r2SCAN+rVV10 gives luzonite-type InGa3P4 a unit cell volume of 171.0 Å³ and a number of formula units Z of 1.
LDA gives ordered LiAl0.5Ga0.5Te2 (I-4) a unit cell volume (16 atoms) of 453.8 Å³ and a volume per atom of 28.36 Å³.
r2SCAN predicts that SnGe (P63mc) has a cell volume of 114.4 Å³, a number of formula units Z of 2 and a volume per atom of 28.61 Å³.
SevenNet-0 (machine-learned potential) predicts that Hg2 Pb1 S4 Sn1 (Cmmm) has a cell volume of 380.4 Å³, a number of atoms in the cell of 16 and a volume per atom of 23.78 Å³.
HISS gives ordered LaGe0.25Si0.75 (Pmm2) a unit cell volume (8 atoms) of 207.8 Å³ and a volume per atom of 25.98 Å³.
PBE predicts that Cl1 Eu1 O1 (Pmmn) has a unit-cell volume (6 atoms) of 154.4 Å³ and a volume per atom of 25.74 Å³.
r2SCAN predicts that Ca2Pd3Al (R-3m) has a unit cell volume (hexagonal axes, 18 atoms) of 339.3 Å³.
r2SCAN gives Al2 O1 Zr3 (P4/mbm) a unit-cell volume of 211.4 Å³ and a number of atoms in the cell of 12.
r2SCAN gives Ga1 Sb1 a volume of the unit cell of 231.0 Å³ and a number of formula units Z of 4.
r2SCAN+rVV10 gives Ge1 Na1 P1 (R3m) a unit cell volume (hexagonal axes, Z = 3) of 192.4 Å³.
PET-MAD-S 1.6 (machine-learned potential) predicts that Cd1 Ga2 In1 Zn2 (P4mm) has a unit cell volume of 113.8 Å³, a number of formula units Z of 1 and a volume per atom of 18.96 Å³.
rSCAN gives Ba1 Fe2 O6 Zr1 (P4/mmm) a cell volume of 113.0 Å³, a number of atoms in the cell of 10 and a volume per atom of 11.30 Å³.
PBEsol gives As1 Co4 P3 Se4 (Cm) a conventional cell volume (Z = 2) of 354.5 Å³.
r2SCAN+D3(BJ) gives GaAs (P42/mnm) a cell volume (Z = 4) of 189.3 Å³.
PET-OMat-S (machine-learned potential) predicts that Ag4 Au1 In1 (P3m1) has a conventional cell volume of 113.2 Å³, a number of atoms in the cell of 6 and a volume per atom of 18.87 Å³.
r2SCAN predicts that Cd1 Fe6 Si1 (R-3m) has a unit cell volume (hexagonal axes) of 302.5 Å³, a number of atoms in the cell of 24 and a volume per atom of 12.60 Å³.
r2SCAN predicts that SrCaAu2Zn2 (P-3m1) has a volume of the conventional unit cell of 140.1 Å³ and a number of atoms in the cell of 6.
PBEsol gives CsVS3 (C2221) a unit-cell volume of 494.9 Å³ and a number of atoms in the cell of 20.
r2SCAN gives Co8 Nb1 (Immm) a conventional cell volume of 206.3 Å³ and a number of atoms in the cell of 18.
r2SCAN predicts that N3 Y2 (P-3m1) has a unit cell volume (Z = 1) of 71.81 Å³ and a volume per atom of 14.36 Å³.
HSEsol predicts that Li2In2SiSe6 (Cc) has a volume of the conventional unit cell (44 atoms) of 1095 Å³.
AM05 predicts that AgAlS2 (R-3m) has a unit cell volume (hexagonal axes) of 232.8 Å³ and a number of formula units Z of 3.
PBE+D3(BJ) predicts that S1 Se1 Ti1 (R3m) has a unit cell volume (hexagonal axes, Z = 3) of 177.1 Å³.
HSE06 gives AuIn2 (Fm-3m) a unit-cell volume of 285.4 Å³, a number of formula units Z of 4 and a volume per atom of 23.78 Å³.